First-principles data

Ag3 La4 Sb8 [I-42m, No. 121] / r2SCAN+rVV10 / electron occupation of the 5d subshell per lanthanum atom 2.2 / barycentre of the filled part of the La 5d band referenced to the Fermi energy -2.37 eV / electron occupation of the 4f subshell per lanthanum atom 0.2 / barycentre of the filled part of the La 4f band referenced to the Fermi energy -1.29 eV / electron occupation of the 4d subshell per silver atom 9.8 / barycentre of the filled part of the Ag 4d band referenced to the Fermi energy -4.86 eV